First-principles data

NZP-type SrTi4(PO4)6, 300 K; DFT (r2SCAN); phonon thermal conductivity (κph) 1.4 W m⁻¹ K⁻¹; κ_lat without phonon-isotope scattering 1.4 W m⁻¹ K⁻¹; phonon thermal conductivity κph in grains of size 100 nm 1.4 W m⁻¹ K⁻¹; phonon thermal diffusivity 0.68 mm²/s; CV/V 2.07 MJ/(m³ K); anharmonic phonon linewidth as a percentage of phonon frequency (weighted by heat capacity) 4.2
trigonal AgSbTeO6 (P-31c), 300 K; DFT (r2SCAN); phonon thermal conductivity (κph) 4.1 W m⁻¹ K⁻¹; κ_lat without phonon-isotope scattering 4.2 W m⁻¹ K⁻¹; phonon thermal conductivity κph in grains of size 100 nm 3.6 W m⁻¹ K⁻¹; phonon thermal diffusivity 1.8 mm²/s; CV/V 2.24 MJ/(m³ K); anharmonic phonon linewidth as a percentage of phonon frequency (weighted by heat capacity) 1.5
orthorhombic CuPtRhS4 (copper platinum rhodium sulfide) (Imma), 300 K; DFT (r2SCAN); a-axis phonon thermal conductivity κph 17 W m⁻¹ K⁻¹; lattice thermal conductivity κl in the b direction 22 W m⁻¹ K⁻¹; c-axis lattice thermal conductivity 17 W m⁻¹ K⁻¹
orthorhombic K2GdF5 (potassium gadolinium fluoride) (Pnma), 300 K; DFT (r2SCAN); phonon thermal conductivity (κph) 1.2 W m⁻¹ K⁻¹; κ_lat without phonon-isotope scattering 1.2 W m⁻¹ K⁻¹; phonon thermal conductivity κph in grains of size 100 nm 1.0 W m⁻¹ K⁻¹; phonon thermal diffusivity 0.51 mm²/s; CV/V 2.31 MJ/(m³ K); anharmonic phonon linewidth as a percentage of phonon frequency (weighted by heat capacity) 5.6
hexagonal Yb4OCl6 (P6_3mc), 300 K; DFT (r2SCAN); a-axis phonon thermal conductivity κph 0.56 W m⁻¹ K⁻¹; lattice thermal conductivity κl in the b direction 0.56 W m⁻¹ K⁻¹; c-axis lattice thermal conductivity 0.60 W m⁻¹ K⁻¹
trigonal CdZn4Te5 (cadmium zinc telluride) (P3m1), 300 K; r2SCAN+rVV10; a-axis phonon thermal conductivity κph 6.8 W m⁻¹ K⁻¹; lattice thermal conductivity κl in the b direction 6.8 W m⁻¹ K⁻¹; c-axis lattice thermal conductivity 4.0 W m⁻¹ K⁻¹
triclinic CaV(BO3)2 (P-1), 300 K; r2SCAN+U; phonon thermal conductivity (κph) 8.6 W m⁻¹ K⁻¹; κ_lat without phonon-isotope scattering 8.7 W m⁻¹ K⁻¹; phonon thermal conductivity κph in grains of size 100 nm 6.5 W m⁻¹ K⁻¹; phonon thermal diffusivity 3.4 mm²/s; CV/V 2.55 MJ/(m³ K); anharmonic phonon linewidth as a percentage of phonon frequency (weighted by heat capacity) 1.6
monoclinic Tm(SO4)(OH) (P2_1/c), 600 K; DFT (r2SCAN); phonon thermal conductivity (κph) 1.2 W m⁻¹ K⁻¹; κ_lat without phonon-isotope scattering 1.2 W m⁻¹ K⁻¹; phonon thermal conductivity κph in grains of size 100 nm 1.1 W m⁻¹ K⁻¹; phonon thermal diffusivity 0.38 mm²/s; CV/V 3.20 MJ/(m³ K)
tetragonal LaZn2PN4 (I-42m), 600 K; DFT (r2SCAN); phonon thermal conductivity (κph) 4.1 W m⁻¹ K⁻¹; κ_lat without phonon-isotope scattering 4.1 W m⁻¹ K⁻¹; phonon thermal conductivity κph in grains of size 100 nm 3.0 W m⁻¹ K⁻¹; phonon thermal diffusivity 1.3 mm²/s; CV/V 3.13 MJ/(m³ K); anharmonic phonon linewidth as a percentage of phonon frequency (weighted by heat capacity) 3.6
GdNbO4 (C2/c), at 600 K; DFT (r2SCAN); a-axis phonon thermal conductivity κph 2.7 W m⁻¹ K⁻¹; lattice thermal conductivity κl in the b direction 2.2 W m⁻¹ K⁻¹; c-axis lattice thermal conductivity 2.7 W m⁻¹ K⁻¹
cubic AgIn5O8 (silver indium oxide) (F-43m), 600 K; DFT (r2SCAN); phonon thermal conductivity (κph) 1.3 W m⁻¹ K⁻¹; κ_lat without phonon-isotope scattering 1.3 W m⁻¹ K⁻¹; phonon thermal conductivity κph in grains of size 100 nm 1.2 W m⁻¹ K⁻¹; phonon thermal diffusivity 0.45 mm²/s; CV/V 2.83 MJ/(m³ K); anharmonic phonon linewidth as a percentage of phonon frequency (weighted by heat capacity) 5.9
HfTiS4 (C2/m), at 300 K; r2SCAN+rVV10; phonon thermal conductivity (κph) 3.6 W m⁻¹ K⁻¹; κ_lat without phonon-isotope scattering 3.6 W m⁻¹ K⁻¹; phonon thermal conductivity κph in grains of size 100 nm 2.5 W m⁻¹ K⁻¹; phonon thermal diffusivity 2.0 mm²/s; CV/V 1.78 MJ/(m³ K); anharmonic phonon linewidth as a percentage of phonon frequency (weighted by heat capacity) 7.2